Calculations on Sr2CuP2 [C2/m] with r²SCAN yield an imaginary part of the interband dielectric function at 3 eV of 11 and an imaginary part of the interband dielectric function at 5 eV of 6.6.
With HSE06+SOC, we obtain for hole carriers in wurtzite beryllium telluride a Seebeck coefficient α for a doping density of 1e+18/cm³ at 600 K of 489 μV/K, a Seebeck coefficient α for a doping density of 1e+19/cm³ at 600 K of 298 μV/K and a Seebeck coefficient α for a doping density of 1e+20/cm³ at 600 K of 146 μV/K.